{"compound": "cubic GeTe (100) on a monoclinic NdS2 (100) substrate", "method": "r2SCAN+rVV10", "work of separation [J/m²]": 0.946, "shortest distance across [Å]": 2.58, "interface dipole [eV]": -0.752}
{"compound": "monoclinic SrNb2O6 (010) on an orthorhombic BaCl2 (101) substrate", "method": "r2SCAN+rVV10", "work of separation [J/m²]": 0.704, "shortest distance across [Å]": 2.60, "interface dipole [eV]": -0.407}
{"compound": "cubic CdS (100) on a cubic PbS (100) substrate", "method": "r2SCAN+rVV10", "work of separation [J/m²]": 0.635, "shortest distance across [Å]": 2.62, "interface dipole [eV]": 0.356}
{"compound": "monoclinic Bi2Se3O10 (100) on an emplectite BiCuS2 (100) substrate", "method": "r2SCAN+rVV10", "work of separation [J/m²]": 0.33, "shortest distance across [Å]": 2.32, "interface dipole [eV]": 1.00}
{"compound": "cubic ScSb (100) on a cubic LuS (100) substrate", "method": "r2SCAN+rVV10", "work of separation [J/m²]": 0.95, "shortest distance across [Å]": 3.01, "contact potential [eV]": 1.91}
{"compound": "L10 NbIr (101) on an orthorhombic Y4C5 (010) substrate", "method": "r2SCAN+rVV10", "work of separation [J/m²]": 3.41, "shortest distance across [Å]": 2.03, "contact potential [eV]": 1.41}
{"compound": "fcc Cu (111) on an α-Mg3Sb2 (10-11) substrate, coincidence cell 2", "method": "r2SCAN+rVV10", "remark": "this method failed a lab check: work of separation", "work of separation [J/m²]": 1.37}
{"compound": "tetragonal TiAl (101) on a body-centered tetragonal In (101) substrate", "method": "r2SCAN+rVV10", "work of separation [J/m²]": 2.03, "shortest distance across [Å]": 2.75, "contact potential [eV]": 0.45}